First-principles data

DFT-r2SCAN predicts that Mg4Al2Te7 (C2) has a volume of the unit cell of 870.5 Å³ and a number of atoms in the cell of 26.

PET-OMat-S (machine-learned potential) predicts that Ag5CuSn2 (No. 6) has a volume of the unit cell of 149.5 Å³, a number of formula units Z of 1 and a volume per atom of 18.68 Å³.

DFT-r2SCAN predicts that spinel MnTi2O4 has a volume of the unit cell of 625.5 Å³ and a number of atoms in the cell of 56.

DFT-PBEsol predicts that Ba2ZrSnO6 (No. 123) has a volume of the unit cell (10 atoms) of 144.3 Å³.

DFT-r2SCAN gives Ti2Nb2Ni2C (No. 119) a volume of the unit cell (56 atoms) of 762.7 Å³.

MACE-MPA-0+D3(BJ) (machine-learned potential) gives La2YLuO6 (No. 14) a volume of the unit cell of 295.4 Å³, a number of formula units Z of 2 and a volume per atom of 14.77 Å³.

PET-OMat-S (machine-learned potential) predicts that FeCoAl (No. 156) has a volume of the unit cell of 69.09 Å³, a number of atoms in the cell of 6 and a volume per atom of 11.52 Å³.

r2SCAN+rVV10 gives RaAg6Cl8 (No. 148) a volume of the unit cell (hexagonal axes) of 1120 Å³ and a number of atoms in the cell of 45.